crystal, space group, method, result
double perovskite BiYBa2O6, -, DFT-HSE06, calculated smallest direct gap 3.86 eV; calculated band gap with SOC 3.90 eV; calculated minimum vertical band gap in the presence of SOC 3.90 eV
PbBaNa2Cl6, R3, r2SCAN+rVV10, calculated smallest direct gap 4.57 eV; calculated band gap with SOC 3.93 eV